We ran r2SCAN on BBe2IO3 (R-3c, No. 167) and found that its EFG V_zz (I) is 43.4 ×10²¹ V/m², its asymmetry parameter η of the I EFG tensor is 0.00, its I NQCC (absolute value) is 722 MHz and its highest NQR transition frequency for I is 217 MHz. We ran r2SCAN on Ag4CaGa2Mg (R-3m, No. 166) and found that its EFG V_zz (Ca) is -0.47 ×10²¹ V/m², its asymmetry parameter η of the Ca EFG tensor is 0.00, its Ca NQCC (absolute value) is 0.460 MHz, its highest NQR transition frequency for Ca is 0.098 MHz, its EFG V_zz (Mg) is 0.04 ×10²¹ V/m² and its EFG V_zz (Ga) is 4.11 ×10²¹ V/m². When Ca8Ga2Sn (C2/m) is calculated with r2SCAN, the EFG V_zz (Ga) is -3.94 ×10²¹ V/m², the asymmetry parameter η of the Ga EFG tensor is 0.63, the Ga NQCC (absolute value) is 16.3 MHz and the highest NQR transition frequency for Ga is 8.65 MHz. We ran r2SCAN+rVV10 on Ba2TiSeS3 (Immm) and found that its EFG V_zz (Ba) is -3.57 ×10²¹ V/m², its asymmetry parameter η of the Ba EFG tensor is 0.15, its Ba NQCC (absolute value) is 20.4 MHz, its highest NQR transition frequency for Ba is 10.2 MHz, its EFG V_zz (Ti) is 1.45 ×10²¹ V/m² and its asymmetry parameter η of the Ti EFG tensor is 0.42. When Co4FeLa3O15Sr2 (R3m, No. 160) is calculated with r2SCAN+U, the EFG V_zz (Fe) is 0.03 ×10²¹ V/m². We ran r2SCAN on F6In2Si (P63mc, No. 186) and found that its EFG V_zz (Si) is 0.139 ×10²¹ V/m² and its asymmetry parameter η of the Si EFG tensor is 0.00. When ZrV(PO4)3 (R3c) is calculated with r2SCAN, the EFG V_zz (Zr) is 6.78 ×10²¹ V/m², the asymmetry parameter η of the Zr EFG tensor is 0.00, the Zr NQCC (absolute value) is 28.9 MHz, the highest NQR transition frequency for Zr is 8.66 MHz, the EFG V_zz (V) is 0.152 ×10²¹ V/m² and the asymmetry parameter η of the V EFG tensor is 0.00. We ran r2SCAN on Ag7Zn (Fm-3m, No. 225) and found that its EFG V_zz (Zn) is 0.00 ×10²¹ V/m². We ran r2SCAN on BiO19Ta7 (P-6c2, No. 188) and found that its EFG V_zz (Bi) is 7.95 ×10²¹ V/m², its asymmetry parameter η of the Bi EFG tensor is 0.00, its Bi NQCC (absolute value) is 81.2 MHz and its highest NQR transition frequency for Bi is 13.5 MHz. When AgClF6K2 (P-1, No. 2) is calculated with r2SCAN, the EFG V_zz (Cl) is 73.5 ×10²¹ V/m², the asymmetry parameter η of the Cl EFG tensor is 0.02, the Cl NQCC (absolute value) is 145 MHz and the highest NQR transition frequency for Cl is 72.6 MHz. We ran r2SCAN on ordered Mg0.75Zn0.25O (Cmmm, No. 65) and found that its EFG V_zz (Zn) is 0.24 ×10²¹ V/m², its asymmetry parameter η of the Zn EFG tensor is 0.76, its Zn NQCC (absolute value) is 0.722 MHz and its highest NQR transition frequency for Zn is 0.199 MHz. When BiIn2Mg4 (I-42d, No. 122) is calculated with r2SCAN, the EFG V_zz (Mg) is 0.43 ×10²¹ V/m², the asymmetry parameter η of the Mg EFG tensor is 0.14, the Mg NQCC (absolute value) is 2.07 MHz, the highest NQR transition frequency for Mg is 0.620 MHz, the EFG V_zz (In) is -4.94 ×10²¹ V/m² and the asymmetry parameter η of the In EFG tensor is 0.52. When AgLi2SbSe4 (I-4, No. 82) is calculated with r2SCAN+rVV10, the EFG V_zz (Se) is 45.2 ×10²¹ V/m² and the asymmetry parameter η of the Se EFG tensor is 0.21. When ordered HgTe0.75S0.25 (R3m, No. 160) is calculated with r2SCAN+rVV10, the EFG V_zz (S) is -3.18 ×10²¹ V/m², the asymmetry parameter η of the S EFG tensor is 0.00, the S NQCC (absolute value) is 5.34 MHz and the highest NQR transition frequency for S is 2.67 MHz. When Br6K2RbTl (R3, No. 146) is calculated with r2SCAN+rVV10, the EFG V_zz (Rb) is 1.77 ×10²¹ V/m², the asymmetry parameter η of the Rb EFG tensor is 0.00, the Rb NQCC (absolute value) is 5.71 MHz, the highest NQR transition frequency for Rb is 2.85 MHz, the EFG V_zz (Tl) is -0.26 ×10²¹ V/m² and the asymmetry parameter η of the Tl EFG tensor is 0.00. When PbPd2Tb2 (P4/mbm, No. 127) is calculated with r2SCAN, the EFG V_zz (Pd) is 11.6 ×10²¹ V/m², the asymmetry parameter η of the Pd EFG tensor is 0.23, the Pd NQCC (absolute value) is 185 MHz, the highest NQR transition frequency for Pd is 54.9 MHz, the EFG V_zz (Pb) is 21.0 ×10²¹ V/m² and the asymmetry parameter η of the Pb EFG tensor is 0.00.